Simulation summary

* SnPbS₂ in P4/nmm: PBEsol unit cell volume 197.2 Å³, number of atoms in the cell 8, volume per atom 24.65 Å³
* Ta4Cr in I4/m: r²SCAN conventional cell volume 167.9 Å³, number of atoms in the cell 10
* ZnInAl in P4/nmm: optPBE-vdW conventional cell volume (6 atoms) 122.7 Å³
* LaFe4Si2 in R-3m: r²SCAN cell volume (hexagonal axes) 673.3 Å³, number of formula units Z 6, volume per atom 16.03 Å³
* Mn3CrGa2 in Amm2: r²SCAN cell volume V 138.9 Å³, number of formula units Z 2
* LiClO₄ in I4̄: HSE06 conventional cell volume 194.3 Å³, number of formula units Z 2
* PdV₂O₆ in P1̄: r²SCAN cell volume V (Z = 1) 103.1 Å³, volume per atom 11.46 Å³
* Rb3ICl2F6 in C2/m: PBEsol volume of the unit cell (24 atoms) 643.2 Å³
* TiMoSi in Ima2: HSE06 volume of the conventional unit cell 175.5 Å³, number of atoms in the cell 12
* BaPdP₂ in Cmcm: HSE06 unit cell volume (Z = 4) 334.8 Å³
* Cu3Nb2N3S in P3m1: r2SCAN+rVV10 unit-cell volume 118.8 Å³, number of formula units Z 1
* hexagonal-diamond Ge in P6₃/mmc: LDA volume of the unit cell (4 atoms) 89.11 Å³
* RhIrCuGe in F4̄3m: r²SCAN conventional cell volume 211.0 Å³, number of atoms in the cell 16
* KLiSe in P4/nmm: r²SCAN volume of the conventional unit cell 146.2 Å³, number of formula units Z 2, volume per atom 24.37 Å³
* double perovskite Ba₂LiOsO₆: PBEsol volume of the conventional unit cell (40 atoms) 521.4 Å³
* cubic CdTe: PBE cell volume 289.4 Å³, number of atoms in the cell 8